First-principles data

At the MACE-MPA-0 (machine-learned potential) level, Ba4PtAg2 [No. 12] shows a unit cell volume of 571.8 Å³, a number of atoms in the cell of 14 and a volume per atom of 40.85 Å³.

At the DFT (r2SCAN) level, ordered Hg0.5Cd0.5SiAs2 [No. 82] shows a volume of the conventional unit cell of 383.4 Å³ and a number of atoms in the cell of 16.

At the DFT (PBE) level, B2 CaPd shows a unit-cell volume of 44.35 Å³, a number of atoms in the cell of 2 and a volume per atom of 22.18 Å³.

According to DFT (PBEsol), WNb4 [No. 12] has a unit-cell volume of 170.6 Å³, a number of formula units Z of 2 and a volume per atom of 17.06 Å³.

At the DFT (r2SCAN) level, palladium diphosphide [No. 15] shows a conventional cell volume of 202.6 Å³ and a number of atoms in the cell of 12.

According to AM05+SOC, CaScSb [P4/nmm] has a unit cell volume of 159.3 Å³, a number of atoms in the cell of 6 and a volume per atom of 26.55 Å³.

At the SevenNet-0 (machine-learned potential) level, Sc2Zr2Ag [No. 139] shows a conventional cell volume (10 atoms) of 226.2 Å³.

At the DFT (PBEsol) level, Ta3Nb4VC8 [No. 8] shows a unit cell volume (32 atoms) of 354.3 Å³ and a volume per atom of 11.07 Å³.

At the hybrid DFT (HSE06) level, MgRh2Ge2 [No. 164] shows a volume of the unit cell of 79.70 Å³ and a number of formula units Z of 1.

At the PET-OMat-S (machine-learned potential) level, In2GaAl2Sb5 [No. 8] shows a volume of the conventional unit cell of 650.7 Å³ and a number of formula units Z of 2.

At the DFT (PBEsol) level, La2MnCuSi4 [No. 38] shows a unit cell volume (Z = 2) of 293.0 Å³ and a volume per atom of 18.32 Å³.

At the r2SCAN+rVV10 level, RbNaCd3S4 [No. 8] shows a conventional cell volume (Z = 2) of 473.8 Å³ and a volume per atom of 26.32 Å³.

At the DFT (r2SCAN) level, NaNbN2 [No. 15] shows a unit cell volume of 194.2 Å³, a number of formula units Z of 4 and a volume per atom of 12.14 Å³.

According to DFT (r2SCAN), carbon dioxide [No. 205] has a volume of the conventional unit cell (12 atoms) of 173.5 Å³.

According to DFT (PBEsol), Ti2Cu [No. 69] has a volume of the unit cell (12 atoms) of 178.0 Å³.

At the DFT (r2SCAN) level, LuLaTa2O8 [No. 3] shows a volume of the unit cell of 154.5 Å³ and a number of formula units Z of 1.

At the DFT (r2SCAN) level, NbSbP2O10 [No. 99] shows a volume of the conventional unit cell of 163.2 Å³ and a number of formula units Z of 1.

At the DFT (PBEsol) level, PbSi4CGe4 [R3m] shows a unit cell volume (hexagonal axes, 30 atoms) of 629.2 Å³.

At the hybrid DFT (HSE06) level, ordered Mg0.25Cd0.25Hg0.5Se [No. 156] shows a unit cell volume (16 atoms) of 458.1 Å³.

At the r2SCAN+rVV10 level, Cs2PaBr6 [No. 225] shows a cell volume V (36 atoms) of 1346 Å³.

According to CHGNet 0.3.0+D3(BJ) (machine-learned potential), TiF2Cl2 [Cmmm] has a volume of the conventional unit cell of 230.7 Å³ and a number of formula units Z of 2.

At the DFT (PBEsol) level, Zn3SiGe2P6 [No. 5] shows a cell volume (Z = 2) of 463.9 Å³.

According to DFT (PBEsol), TaCdAg [No. 129] has a volume of the conventional unit cell (6 atoms) of 106.9 Å³ and a volume per atom of 17.81 Å³.

According to DFT (r2SCAN), dicalcium stannide [No. 62] has a unit cell volume of 385.4 Å³ and a number of atoms in the cell of 12.

At the RPBE level, cobalt triphosphide [No. 204] shows a unit cell volume of 469.1 Å³ and a number of formula units Z of 8.

According to DFT (r2SCAN), La3RhO7 [No. 63] has a unit-cell volume of 632.0 Å³ and a number of formula units Z of 4.

According to DFT (r2SCAN), PdIrTe3 [No. 36] has a conventional cell volume of 469.2 Å³ and a number of atoms in the cell of 20.

According to DFT (PBEsol), BaRh2GeP [I4mm] has a unit cell volume of 201.2 Å³ and a number of formula units Z of 2.

At the r2SCAN+D3(BJ) level, ordered In0.25Ga0.75Te [No. 156] shows a unit cell volume (16 atoms) of 506.9 Å³.

At the DFT (r2SCAN) level, Ca3Bi4 [No. 43] shows a volume of the unit cell (Z = 8) of 1804 Å³.

At the PET-MAD-S 1.6+D3(BJ) (machine-learned potential) level, C4H4AlI3N2 [No. 2] shows a unit cell volume of 542.7 Å³ and a number of atoms in the cell of 28.

According to hybrid DFT (HSE06), Bi12AuTa3O28 [No. 1] has a unit cell volume (Z = 1) of 665.7 Å³ and a volume per atom of 15.13 Å³.